1. HgCd2O3 [C2/m]: r²SCAN conventional cell volume 511.9 Å³, number of atoms in the cell 36, volume per atom 14.22 Å³
2. monoclinic CdSn2I3Br3 [Cm]: rVV10 conventional cell volume (Z = 2) 653.7 Å³
3. tetragonal Pb2AlSbO6 [P4/mmm]: GGA-PBE conventional cell volume 128.6 Å³, number of atoms in the cell 10, volume per atom 12.86 Å³
4. orthorhombic silver(I) selenide (Ag2Se) [Cmcm]: GGA-PBEsol conventional cell volume (12 atoms) 259.7 Å³
5. tetragonal SrGa2Sn3 [P4_2/mmc]: r²SCAN conventional cell volume (Z = 2) 362.0 Å³
6. Fe2Ni9Sn [P4/mmm]: MACE-MPA-0 (machine-learned potential) conventional cell volume (12 atoms) 140.7 Å³
7. PuAm2O6 [P-3m1]: r²SCAN conventional cell volume 117.2 Å³, number of formula units Z 1
8. trigonal Zr2(CN2)N2 [P-3m1]: r²SCAN conventional cell volume 87.92 Å³, number of formula units Z 1
9. hexagonal VPtSi [P-62m]: GGA-PBE (remark: not the ground state) conventional cell volume (9 atoms) 129.6 Å³
10. trigonal LuCu2InO4 [P-3m1]: r²SCAN conventional cell volume 112.6 Å³, number of atoms in the cell 8
11. monoclinic V16Mo16O87Se [Cm]: r²SCAN+rVV10 conventional cell volume 3271 Å³, number of formula units Z 2, volume per atom 13.63 Å³
12. 2H-SnS2 [P-3m1]: PBE+D3(BJ) conventional cell volume 67.55 Å³, number of atoms in the cell 3, volume per atom 22.52 Å³
13. orthorhombic TaNbC2 [Ama2]: GGA-PBE conventional cell volume 371.0 Å³, number of atoms in the cell 32
14. monoclinic Ag3GaP2O8 [C2/m]: GGA-PBEsol conventional cell volume 329.7 Å³, number of atoms in the cell 28
15. YTaO4 [I-4m2]: GGA-PBEsol conventional cell volume 174.6 Å³, number of formula units Z 2
16. CaMg2P2O8 [R-3]: GGA-PBEsol conventional cell volume (hexagonal axes) 414.2 Å³, number of formula units Z 3
17. cubic Pd3In [Pm-3m]: r²SCAN-L conventional cell volume 65.44 Å³, number of atoms in the cell 4, volume per atom 16.36 Å³
18. triclinic KNaBi4V2O12 [P1]: r²SCAN+rVV10 conventional cell volume (20 atoms) 315.8 Å³
19. tetragonal Pt5Au [P4/mmm]: r²SCAN conventional cell volume 93.84 Å³, number of atoms in the cell 6
20. monoclinic TiTa3 [C2/m]: HSE conventional cell volume (8 atoms) 142.7 Å³, volume per atom 17.84 Å³
21. monoclinic Hf3Ti7O20 [P2_1/c]: HSE conventional cell volume (60 atoms) 658.8 Å³
22. orthorhombic Ca2ScGaS5 [Cmc2_1]: r²SCAN conventional cell volume (36 atoms) 759.2 Å³
23. rhombohedral Fe3CrSn2(PO4)6 [R3]: r²SCAN+U conventional cell volume (hexagonal axes, Z = 3) 1366 Å³, volume per atom 12.65 Å³
24. monoclinic Sn5SeTe4 [C2/m]: GGA-PBEsol conventional cell volume 601.1 Å³, number of formula units Z 2, volume per atom 30.06 Å³
25. Li3Mn3Sn2 [P-3m1]: r²SCAN conventional cell volume (Z = 2) 278.2 Å³
26. trigonal Ca2PbBr6 [P-31m]: r²SCAN conventional cell volume (9 atoms) 307.6 Å³
27. monoclinic BiSb3Se4Te2 [Pm]: rev-vdW-DF2 conventional cell volume 302.4 Å³, number of atoms in the cell 10
28. Li2SnCSiO7 [P21/m]: SevenNet-0 (machine-learned potential) conventional cell volume 295.1 Å³, number of formula units Z 2
29. orthorhombic CoSnNbO6 [Pnc2]: r²SCAN+U+rVV10 conventional cell volume (36 atoms) 398.9 Å³
30. Ta2NiSi3 [Fmmm]: r²SCAN conventional cell volume 679.5 Å³, number of atoms in the cell 48, volume per atom 14.16 Å³
31. rhombohedral ScGaO3 [R-3]: SevenNet-0 (machine-learned potential) conventional cell volume (hexagonal axes) 329.6 Å³, number of formula units Z 6
32. WRh2Co [Cmcm]: MACE-MPA-0 (machine-learned potential) conventional cell volume 217.6 Å³, number of formula units Z 4